Simulation summary

## In3BN4 (P-43m)
GFN1-xTB (tight binding) results
cell volume V: 112.2 Å³
number of atoms in the cell: 8
volume per atom: 14.02 Å³

## NiLiP3O9 (No. 146)
r2SCAN+U results
unit cell volume (hexagonal axes): 595.1 Å³
number of atoms in the cell: 42